DFT results

| formula | space group | theory | surface energy [J/m²] |
|---|---|---|---|
| Ba12HgPt5O18 (001) | P-1 | r²SCAN | 0.52 |
| Cu3TaTe2Se2 (001) | Cmm2 | r2SCAN+rVV10 | 0.58 |